Calculated properties

r2SCAN+U run on CaLa2Fe3O9 (calcium lanthanum iron oxide) [Pnma] finished: unit cell volume = 704.4 Å³, number of atoms in the cell = 60
PET-OMat-S (machine-learned potential) run on LuInSe2 [R-3m] finished: volume of the conventional unit cell (hexagonal axes) = 334.6 Å³, number of atoms in the cell = 12, volume per atom = 27.89 Å³
r2SCAN+rVV10 run on BiScSnO5 (bismuth scandium tin oxide) [Pbam] finished: unit cell volume = 424.6 Å³, number of formula units Z = 4
DFT-r2SCAN run on BaSr4SnS6 (barium strontium tin sulfide) [C2/m] finished: cell volume V = 676.2 Å³, number of atoms in the cell = 24
PET-OMat-S (machine-learned potential) run on Ni-In-Al-Ga compound Ni12In2AlGa [I4/mmm] finished: volume of the conventional unit cell = 389.4 Å³, number of formula units Z = 2
DFT (LDA) run on Be-Zr compound Be5Zr [P6/mmm] finished: unit cell volume (Z = 1) = 59.69 Å³
DFT-r2SCAN run on Ti21W28C34 [R3] finished: conventional cell volume (hexagonal axes) = 2816 Å³, number of atoms in the cell = 249
r2SCAN+U run on UHfO4 (uranium hafnium oxide) [R-3m] finished: volume of the conventional unit cell (hexagonal axes, Z = 3) = 220.5 Å³, volume per atom = 12.25 Å³
DFT-PBE run on alpha-cristobalite silica [P4_12_12] finished: volume of the conventional unit cell = 183.4 Å³, number of formula units Z = 4
MS1 run on HfTaNi6 [P-6m2] finished: unit-cell volume (Z = 1) = 96.66 Å³
PET-OMat-S (machine-learned potential) run on Rb2ZrClI3Br2 [Cm] finished: unit cell volume (Z = 2) = 758.0 Å³
rigid-ion Morse (force field) run on Mg6SnO8 (magnesium tin oxide) [Fm-3m] finished: volume of the unit cell = 637.8 Å³, number of atoms in the cell = 60